DFT results

At the HSE06 level, a carbon substitutional on oxygen adjacent to a zirconium substitutional on aluminum in alpha-aluminium oxide (remark: C_O–Zr_Al(-3) has rearranged away from the named sites; the host may rearrange around C_O–Zr_Al(-3)) shows a binding energy Eb (Fermi energy at the conduction band edge, isolated defects minus complex) of 0.09 eV.
At the HSE06 level, an aluminum substitutional on zirconium adjacent to a gallium substitutional on hafnium in ordered Hf0.5Zr0.5O2 (Pc) (ordered alloy phase) (remark: some electrons of Al_Zr–Ga_Hf(-4) may be the host's own; the host may rearrange around Al_Zr–Ga_Hf(-4); some electrons of Ga_Hf(-3) may be the host's own; the host may rearrange around Ga_Hf(-3)) shows a binding energy Eb (Al_Zr′ + Ga_Hf′′′ ⇌ (Al_Zr–Ga_Hf)′′′′, isolated defects minus complex) of -0.06 eV.
According to r2SCAN, a silicon-on-carbon antisite defect adjacent to a silicon-on-carbon antisite defect in 4H-carborundum has a binding energy Eb (Si_C• + Si_C• ⇌ (Si_C–Si_C)••, isolated defects minus complex) of 1.12 eV, a binding energy Eb (Si_C× + Si_C• ⇌ (Si_C–Si_C)•, isolated defects minus complex) of 0.82 eV and a binding energy Eb (Si_C× + Si_C× ⇌ (Si_C–Si_C)×, isolated defects minus complex) of 0.09 eV.
According to r2SCAN, a silicon substitutional on hafnium adjacent to a hafnium vacancy defect in hafnium dioxide (Pca21) (remark: Si_Hf–v_Hf(-4) may not be converged; v_Hf(-4) may not be converged; v_Hf can rearrange into a lower defect) has a binding energy Eb (Si_Hf× + Vac_Hf′′′′ ⇌ (Si_Hf–Vac_Hf)′′′′, isolated defects minus complex) of 1.33 eV.
According to r2SCAN, interstitial F next to interstitial F in wurtzite GaN (P63mc) (remark: the host may rearrange around F_i–F_i(+1); F_i can rearrange into a lower defect) has a binding energy Eb (F_i× + F_i• ⇌ (F_i–F_i)•, isolated defects minus complex) of 3.39 eV.
According to PBE0, C on O's site next to Ga on Si's site in alpha-quartz SiO2 (P3221) (remark: C_O–Ga_Si can rearrange into a lower defect) has a binding energy Eb (C_O• + Ga_Si′ ⇌ (C_O–Ga_Si)×, isolated defects minus complex) of 2.63 eV, a binding energy Eb (C_O× + Ga_Si′ ⇌ (C_O–Ga_Si)′, isolated defects minus complex) of 0.12 eV and a binding energy Eb (C_O′ + Ga_Si′ ⇌ (C_O–Ga_Si)′′, isolated defects minus complex) of -0.72 eV.
According to r2SCAN, a carbon substitutional on oxygen adjacent to a calcium substitutional on zirconium in monoclinic zirconium oxide (remark: C_O(+6) may not be converged) has a binding energy Eb (C_O•••••• + Ca_Zr′′ ⇌ (C_O–Ca_Zr)••••, isolated defects minus complex) of 3.04 eV.
According to r2SCAN, a carbon substitutional on silicon adjacent to a phosphorus substitutional on silicon in β-trisilicon tetranitride has a binding energy Eb (C_Si× + P_Si• ⇌ (C_Si–P_Si)•, isolated defects minus complex) of 0.43 eV, a binding energy Eb (C_Si′ + P_Si• ⇌ (C_Si–P_Si)×, isolated defects minus complex) of 1.58 eV, a binding energy Eb (C_Si× + P_Si′ ⇌ (C_Si–P_Si)′, isolated defects minus complex) of 1.46 eV and a binding energy Eb (C_Si′′ + P_Si′ ⇌ (C_Si–P_Si)′′′, isolated defects minus complex) of 0.88 eV.
At the PBE0 level, a gallium-on-zinc antisite defect adjacent to a tin substitutional on indium in indium gallium zinc oxide (P2/m) (ordered alloy phase) shows a binding energy Eb (Ga_Zn• + Sn_In• ⇌ (Ga_Zn–Sn_In)••, isolated defects minus complex) of -0.33 eV.
According to HSE06, an indium–oxygen divacancy in cubic indium sesquioxide has a binding energy Eb (Vac_In′′′ + Vac_O•• ⇌ (Vac_In–Vac_O)′, isolated defects minus complex) of 3.12 eV.
According to PBE0, an indium substitutional on gallium adjacent to a gallium vacancy defect in monoclinic gallia (remark: In_Ga–v_Ga can rearrange into a lower defect; v_Ga can rearrange into a lower defect) has a binding energy Eb (In_Ga× + Vac_Ga× ⇌ (In_Ga–Vac_Ga)×, isolated defects minus complex) of 0.00 eV and a binding energy Eb (In_Ga× + Vac_Ga′ ⇌ (In_Ga–Vac_Ga)′, isolated defects minus complex) of 0.20 eV.